Computed values

- B4 ZnO, uniaxially strained by +2.25% along [0001]: Tersoff (force field) lowest zone-center optical phonon frequency (negative if imaginary) 30.33 cm-1
- MgZnSSe (P3m1), at 3 GPa: DFT-PBEsol lowest zone-center optical phonon frequency (negative if imaginary) 47.74 cm-1, Tr(κ_L)/3 at 300 K 9.187 W m⁻¹ K⁻¹, κ_ph(300 K) perpendicular to the c axis 9.772 W m⁻¹ K⁻¹, lattice thermal conductivity parallel to c (300 K) 8.018 W m⁻¹ K⁻¹, mean κ_lat of the monoisotopic crystal at T = 300 K 9.665 W m⁻¹ K⁻¹
- RhCuAl (F-43m, cubic): DFT-PBEsol lowest zone-center optical phonon frequency (negative if imaginary) 198.5 cm-1, electron-phonon coupling strength λ 0.558, mean free path l_e of conduction electrons at 300 K 5.590 nm
- ferroelectric LiNbO3, +1.5% (0001) biaxial strain: PET-MAD-S 1.6 (machine-learned potential) lowest zone-center optical phonon frequency (negative if imaginary) 146.6 cm-1
- NaN3 (R-3m), at 9 GPa: PET-OMat-S (machine-learned potential) lowest zone-center optical phonon frequency (negative if imaginary) 140.9 cm-1
- Ag2CuAl (I-4m2): EAM (force field) lowest zone-center optical phonon frequency (negative if imaginary) 127.7 cm-1
- PbGaSiH (P3m1, trigonal): PET-OMat-S (machine-learned potential) (remark: doubtful: it relaxed to a cell whose proportions differ from the given one's by over 8%) lowest zone-center optical phonon frequency (negative if imaginary) -34.65 cm-1
- rhombohedral BaTiO3 (R3m), at 7.5 GPa: DFT-PBEsol lowest zone-center optical phonon frequency (negative if imaginary) 108.1 cm-1
- rock-salt BaS (Fm-3m, cubic), -1.6% (110) biaxial strain: DFT-PBEsol lowest zone-center optical phonon frequency (negative if imaginary) 143.9 cm-1, one-third of the trace of the high-frequency dielectric tensor 5.108, n_avg (long-wavelength limit, mean over directions) 2.260; vs experiment: unstrained BaS (Fm-3m): refractive index 2.16 (at 590 nm); unstrained BaS (rock-salt, Fm-3m): electronic permittivity 4.64
- HfWTiC3 (P3m1, trigonal): PET-OMAD-S (machine-learned potential) lowest zone-center optical phonon frequency (negative if imaginary) 101.0 cm-1
- TiNbB (P3m1): DFT (r2SCAN) lowest zone-center optical phonon frequency (negative if imaginary) 223.8 cm-1, phonon-limited in-plane resistivity ρ_ab at 300 K 28.21 micro-ohm cm, phonon-limited resistivity along the c axis at 300 K 94.02 micro-ohm cm, electron-phonon coupling strength λ 0.378, mean free path l_e of conduction electrons at 300 K 3.900 nm
- AlCoCu2 (P4mm, tetragonal): DFT-PBEsol lowest zone-center optical phonon frequency (negative if imaginary) 184.3 cm-1
- MgGeN2 (R3m, rhombohedral): DFT-PBEsol lowest zone-center optical phonon frequency (negative if imaginary) 152.4 cm-1
- hexagonal close-packed Tl: DFT-PBEsol lowest zone-center optical phonon frequency (negative if imaginary) 32.74 cm-1
- InAl3Sb2As2 (P-4m2, tetragonal): PBE+D3(BJ) lowest zone-center optical phonon frequency (negative if imaginary) 52.61 cm-1
- K4ZnP2 (R-3m, rhombohedral), -0.5% (0001) biaxial strain: DFT-PBEsol lowest zone-center optical phonon frequency (negative if imaginary) 53.36 cm-1
- SrSn2As2 (R-3m), -1.6% biaxial strain in the (0001) plane: revPBE+D3(BJ) lowest zone-center optical phonon frequency (negative if imaginary) 71.83 cm-1
- AgCuIn (F-43m, cubic): DFT-PBEsol lowest zone-center optical phonon frequency (negative if imaginary) 118.4 cm-1, electron-phonon coupling strength λ 0.353, mean free path l_e of conduction electrons at 300 K 16.62 nm
- Li2CuSb (F-43m, cubic), uniaxially strained by -2% along [111]: DFT-PBEsol lowest zone-center optical phonon frequency (negative if imaginary) 130.4 cm-1, Tr(κ_L)/3 at 300 K 4.533 W m⁻¹ K⁻¹, κ_ph(300 K) perpendicular to the c axis 4.243 W m⁻¹ K⁻¹, lattice thermal conductivity parallel to c (300 K) 5.113 W m⁻¹ K⁻¹, mean κ_lat of the monoisotopic crystal at T = 300 K 4.573 W m⁻¹ K⁻¹
- NbCo2Al (P4/mmm), on the lattice of NbRu2Al: DFT (LDA) lowest zone-center optical phonon frequency (negative if imaginary) 123.1 cm-1
- GaBP2 (P-4m2, tetragonal): PET-OMat-S (machine-learned potential) lowest zone-center optical phonon frequency (negative if imaginary) 171.9 cm-1, Tr(κ_L)/3 at 300 K 70.54 W m⁻¹ K⁻¹, κ_ph(300 K) perpendicular to the c axis 77.25 W m⁻¹ K⁻¹, lattice thermal conductivity parallel to c (300 K) 57.12 W m⁻¹ K⁻¹, mean κ_lat of the monoisotopic crystal at T = 300 K 76.84 W m⁻¹ K⁻¹
- B2 CoAl (Pm-3m, cubic), uniaxially strained by +2.25% along [110], zero transverse strain: SevenNet-l3i5 (machine-learned potential) lowest zone-center optical phonon frequency (negative if imaginary) 267.7 cm-1
- NbWCo6 (P-6m2, hexagonal): DFT (r2SCAN) lowest zone-center optical phonon frequency (negative if imaginary) 121.6 cm-1
- CdCN2 (R-3m): DFT (LDA) lowest zone-center optical phonon frequency (negative if imaginary) 202.8 cm-1
- IrAgCu2 (I-4m2, tetragonal): DFT (r2SCAN) lowest zone-center optical phonon frequency (negative if imaginary) 123.3 cm-1
- RuIrSi2 (P4/mmm, tetragonal): DFT-PBEsol lowest zone-center optical phonon frequency (negative if imaginary) 100.5 cm-1
- loellingite FeAs2, uniaxially strained by +1.5% along [100]: DFT-PBEsol lowest zone-center optical phonon frequency (negative if imaginary) 125.2 cm-1, Tr(κ_L)/3 at 300 K 34.60 W m⁻¹ K⁻¹, mean κ_lat of the monoisotopic crystal at T = 300 K 34.80 W m⁻¹ K⁻¹
- TiIr3 (I4/mmm, tetragonal): DFT-PBEsol lowest zone-center optical phonon frequency (negative if imaginary) 109.0 cm-1, phonon-limited in-plane resistivity ρ_ab at 300 K 20.64 micro-ohm cm, phonon-limited resistivity along the c axis at 300 K 19.74 micro-ohm cm, electron-phonon coupling strength λ 0.467, mean free path l_e of conduction electrons at 300 K 4.825 nm
- MoSiC2 (P-4m2): PET-OMAD-S (machine-learned potential) lowest zone-center optical phonon frequency (negative if imaginary) 79.59 cm-1
- zinc-blende ZnS, -1.2% (001) biaxial strain: DFT (LDA) lowest zone-center optical phonon frequency (negative if imaginary) 299.0 cm-1
- LiNiBC (P4/nmm, tetragonal): MACE-MPA-0 (machine-learned potential) lowest zone-center optical phonon frequency (negative if imaginary) -117.3 cm-1
- SrMg2N2 (P-3m1, trigonal): DFT-PBEsol lowest zone-center optical phonon frequency (negative if imaginary) 136.7 cm-1